DFT results

Crystal, Symmetry, Theory, Remark, Result
WN2 (tungsten dinitride), P6_422, r2SCAN meta-GGA, signs depend on the cell's orientation, electrons' part of the Pockels coefficient (r41) 0.00 pm/V
PbSnTe2, R3m, r2SCAN and r2SCAN+rVV10, signs depend on the cell's orientation, electrons' part of the Pockels coefficient (r33) -6.13 pm/V; electrons' part of the Pockels coefficient (r51) -0.98 pm/V; electrons' part of the Pockels coefficient (r13) -1.16 pm/V; electrons' part of the Pockels coefficient (r22) 0.91 pm/V
Sr2B2S5, P1, r2SCAN and r2SCAN+rVV10, signs depend on the cell's orientation, electrons' part of the Pockels coefficient (r53) -1.63 pm/V; electrons' part of the Pockels coefficient (r31) -1.60 pm/V; electrons' part of the Pockels coefficient (r32) -1.39 pm/V; electrons' part of the Pockels coefficient (r13) 0.00 pm/V; electrons' part of the Pockels coefficient (r43) -1.47 pm/V; electrons' part of the Pockels coefficient (r21) 0.78 pm/V
GaAlP2S8, P222, r2SCAN and r2SCAN+rVV10, signs depend on the cell's orientation, electrons' part of the Pockels coefficient (r52) 0.18 pm/V; electrons' part of the Pockels coefficient (r41) 0.17 pm/V; electrons' part of the Pockels coefficient (r63) 0.15 pm/V